Computed values

compound & symmetry & functional & remark & spin polarisation near the Fermi level [%] & largest spin moment on one atom [μB] \\
\hline
tetragonal Ba$_2$BiVO$_6$ & P4/mmm & PBE & doubtful & 52.93 & 0.694 \\